Within r²SCAN, RuOsSb₄ (P2/m) is found to have an average Bader volume per Ru atom of 18.4 Å^3, an average Bader volume per Os atom of 20.4 Å^3 and an average Bader volume per Sb atom of 22.7 Å^3. Within r²SCAN+rVV10, K3Al2Bi3 (Cmcm) is found to have an average Bader volume per K atom of 24.7 Å^3, an average Bader volume per Al atom of 14.0 Å^3 and an average Bader volume per Bi atom of 61.3 Å^3. NaTlPb₂Cl₆ (R3) was studied in r²SCAN+rVV10, where its average Bader volume per Na atom equals 9.8 Å^3, its average Bader volume per Tl atom equals 33.2 Å^3, its average Bader volume per Pb atom equals 24.9 Å^3 and its average Bader volume per Cl atom equals 34.7 Å^3. Within r²SCAN, Ba8Ge2P (C2/m) is found to have an average Bader volume per Ba atom of 39.7 Å^3, an average Bader volume per Ge atom of 50.2 Å^3 and an average Bader volume per P atom of 45.9 Å^3. Ca2MgIr4P3 (P-4m2) was studied in r²SCAN, where its average Bader volume per Ca atom equals 12.2 Å^3, its average Bader volume per Mg atom equals 5.2 Å^3, its average Bader volume per Ir atom equals 21.9 Å^3 and its average Bader volume per P atom equals 16.0 Å^3. Within r²SCAN+rVV10, Na2HfTe3 (C2/m) is found to have an average Bader volume per Na atom of 9.9 Å^3, an average Bader volume per Hf atom of 15.2 Å^3 and an average Bader volume per Te atom of 46.7 Å^3. La₅Fe₃In₂ (I2₁3) was studied in r²SCAN, where its average Bader volume per La atom equals 27.1 Å^3, its average Bader volume per Fe atom equals 24.1 Å^3 and its average Bader volume per In atom equals 30.3 Å^3. Y₅Mg₄Al₄ (I4/m) was studied in r²SCAN, where its average Bader volume per Y atom equals 20.6 Å^3, its average Bader volume per Mg atom equals 10.0 Å^3 and its average Bader volume per Al atom equals 45.2 Å^3. Ta₄Nb₃Rh (P4/mmm) was studied in r²SCAN, where its average Bader volume per Ta atom equals 17.5 Å^3, its average Bader volume per Nb atom equals 16.8 Å^3 and its average Bader volume per Rh atom equals 19.3 Å^3. Within r²SCAN+rVV10, CsBa₂I₅ (Immm) is found to have an average Bader volume per Cs atom of 44.3 Å^3, an average Bader volume per Ba atom of 28.8 Å^3 and an average Bader volume per I atom of 55.5 Å^3. Within r²SCAN, Ir₄Al (I4/m) is found to have an average Bader volume per Ir atom of 16.5 Å^3 and an average Bader volume per Al atom of 4.5 Å^3. Within r²SCAN+U+rVV10, Ni(PF6)2 (P-1) is found to have an average Bader volume per Ni atom of 8.8 Å^3, an average Bader volume per P atom of 2.2 Å^3 and an average Bader volume per F atom of 12.3 Å^3.